Computed values

* Hf$_{2}$Fe$_{2}$In in P4/mbm, tetragonal: MACE-MPA-0 (machine-learned potential) conventional cell volume (10 atoms) 169.5 Å³
* GdOBr in P$\bar{6}$m2, hexagonal: DFT (r2SCAN) unit cell volume (3 atoms) 60.66 Å³